- Ba<sub>4</sub>SnSiTe<sub>8</sub> [No. 6]: PBEsol softest optical mode frequency at q = 0 (negative if unstable) -26.74 cm^-1
- Cu<sub>3</sub>Sn(PO<sub>4</sub>)<sub>4</sub> [No. 6], (010) surface, terminated by 2 O over Cu<sub>2</sub>P<sub>2</sub>O<sub>4</sub>, from the bulk band edges: HSE06 surface electron affinity (EA) 7.36 eV
- Bi<sub>2</sub>TaVO<sub>8</sub> [No. 13], m/n superlattice, m = 2, n = 2: r2SCAN harmonic average of the effective mass of holes over crystal directions 0.792 m_e
- Sr<sub>2</sub>Pd<sub>6</sub>GaAs [No. 166]: r2SCAN real part of the dielectric function at 633 nm 1.2, imaginary permittivity ε″ at 633 nm 16
- Ag<sub>2</sub>Ru<sub>2</sub>O<sub>7</sub> [No. 12]: r2SCAN average atomic basin volume of silver from Bader analysis 18.2 Å³, average atomic basin volume of ruthenium from Bader analysis 11.8 Å³, average atomic basin volume of oxygen from Bader analysis 15.4 Å³
- ZrSiS–phosphorene monolayer interface: r2SCAN+rVV10 unrelaxed W<sub>sep</sub> 0.307 J/m2, vertical distance between the monolayer and the surface 3.324 Å, work function Φ of the contact 4.821 eV, change in E<sub>vac</sub> after adding the 2D layer -0.041 eV
- FrRuCl<sub>6</sub> [No. 166]: r2SCAN+rVV10 4d orbital population per Ru atom (occupied states) 6.0, Ru 4d-band center vs. VBM (occupied states) -3.84 eV, 3p orbital population per Cl atom (occupied states) 5.3, Cl 3p-band center vs. VBM (occupied states) -1.80 eV
- PtAgBi [No. 216]: r2SCAN imaginary part of the interband dielectric function at 3 eV 18, imaginary part of the interband dielectric function at 5 eV 5.6
- MgLu<sub>3</sub>O [No. 221], biaxial ε<sub>∥</sub> = +1%, (111) plane: HSE06 theoretical E<sub>g</sub> 0.00 eV
- Si<sub>0.349</sub>B<sub>0.07</sub>C<sub>0.581</sub>:H glass (14 at.% H, ρ = 2.181 g/cm³): r2SCAN+rVV10 (remark: a learned potential made the glass; this method failed its lab check; its conductivities tend to be low) harmonic (Allen-Feldman) thermal conductivity at 100 K 0.381 W/(m·K), harmonic (Allen-Feldman) thermal conductivity at 150 K 0.593 W/(m·K), harmonic (Allen-Feldman) thermal conductivity at 200 K 0.747 W/(m·K), harmonic (Allen-Feldman) thermal conductivity at 250 K 0.855 W/(m·K), harmonic (Allen-Feldman) thermal conductivity at 400 K 1.03 W/(m·K), harmonic (Allen-Feldman) thermal conductivity at 500 K 1.08 W/(m·K)
- HfSn<sub>2</sub>S<sub>4</sub>Se<sub>2</sub> [No. 12], two-dimensional (2D) nanosheet, 2L: HSE12s surface electron affinity (EA) 5.43 eV
- Li2YNpF8 [I-4]: r2SCAN+U formation energy per atom -3.94 eV per atom